DFT results

formula & space group & system & method & result \\
\hline
Sr2ScTaS6 & P21/c & electrons & HSE06+SOC & maximum power factor per unit relaxation time (PF/τ) at 300 K 20 ×10¹⁰ W/(m K² s); maximum power factor per unit relaxation time (PF/τ) at 600 K 44 ×10¹⁰ W/(m K² s); maximum power factor per unit relaxation time (PF/τ) at 900 K 64 ×10¹⁰ W/(m K² s) \\
Ta2VB2 & P4/mbm & - & r²SCAN & unscreened free-carrier plasma energy ħω_p 4.29 eV; lowest unscreened intraband plasma energy over electric-field directions 4.05 eV; position of the lowest plasmon resonance 23.14 eV; percentage of solar radiation absorbed by an opaque slab 44 %; VLT (10 nm film) 22 %; hyperbolic bandwidth 0.00 eV \\